## MoSi$_4$Ti$_3$ (space group Pmmm, #47)
DFT-LDA results
cell volume: 110.9 Å³
number of atoms in the cell: 8

## MnPtBe2 (space group Fm-3m)
DFT (PBE) results
unit cell volume (16 atoms): 174.9 Å³

## Bi2CuFeO6 (space group R3)
r2SCAN+U results
conventional cell volume (hexagonal axes): 363.0 Å³
number of formula units Z: 3

## AgAlMg$_2$Se$_4$ (space group I-42m, #121)
PBE0 results
volume of the unit cell (16 atoms): 407.8 Å³